| compound | space group | functional | result |
|---|---|---|---|
| PtAuSe4 | No. 10 | r²SCAN+D4 | conventional cell volume (Z = 1) 130.0 Å³ |
| DyBiBr6 | C2 | r²SCAN+rVV10 | conventional cell volume (16 atoms) 555.8 Å³ |
| Sr2RuGa | No. 160 | GAM | conventional cell volume (hexagonal axes) 395.1 Å³; number of atoms in the cell 12 |
| Pt6SbAsTe2 | P21/m | r²SCAN+D4 | conventional cell volume 402.8 Å³; number of atoms in the cell 20; volume per atom 20.14 Å³ |
| LiAgCl2 | Pmmn | PBE | conventional cell volume 160.2 Å³; number of atoms in the cell 8 |
| 3R-TaS2 | No. 160 | optPBE-vdW | conventional cell volume (hexagonal axes) 183.2 Å³; number of atoms in the cell 9 |
| tetragonal SrRuO3 | No. 140 | PBEsol | conventional cell volume (20 atoms) 237.8 Å³; volume per atom 11.89 Å³ |
| Mg2Zn3S2Te3 | No. 160 | PBEsol | conventional cell volume (hexagonal axes) 778.4 Å³; number of formula units Z 3 |